Compound & Space group & Functional & Result \\
\hline
hexagonal HfSe & P6̄m2 & DFT (r2SCAN) & cell volume (2 atoms) 38.46 Å³; volume per atom 19.23 Å³ \\
matlockite-type BaFI & P4/nmm & DFT (PBEsol) & cell volume (Z = 2) 168.0 Å³; volume per atom 28.00 Å³ \\
type-I clathrate Ni₃Ba₄Ge₂₀ & - & DFT (r2SCAN) & cell volume 1200 Å³; number of atoms in the cell 54 \\
spinel iron orthogermanate & - & vdW-DF3-opt2 & cell volume (Z = 8) 590.2 Å³; volume per atom 10.54 Å³ \\
PbHgS2 & P-4m2 & PET-OMat-S (machine-learned potential) & cell volume (4 atoms) 126.1 Å³ \\
rhombohedral ScBr₃Cl₆ & R3̄ & r2SCAN+rVV10 & cell volume (hexagonal axes) 941.1 Å³; number of formula units Z 3; volume per atom 31.37 Å³ \\
cubic cesium lead bromide & Pm3̄m & WC & cell volume 204.2 Å³; number of formula units Z 1; volume per atom 40.85 Å³ \\
tetragonal Au₂SiP₂ & I4̄2d & DFT (r2SCAN) & cell volume 359.2 Å³; number of formula units Z 4 \\
tetragonal hafnium silicon telluride (HfSiTe) & P4/nmm & vdW-DF-cx & cell volume 127.3 Å³; number of atoms in the cell 6; volume per atom 21.22 Å³ \\
trigonal Mg₃Cd₃S₂Se₄ & P3m1 & hybrid DFT (HSE06) & cell volume 317.0 Å³; number of formula units Z 1 \\
Zr3NbN4 & Pm-3m & DFT (PBEsol) & cell volume 91.71 Å³; number of atoms in the cell 8 \\
tetragonal CdHg₄Se₅ & I4̄m2 & DFT (r2SCAN) & cell volume 588.2 Å³; number of formula units Z 2 \\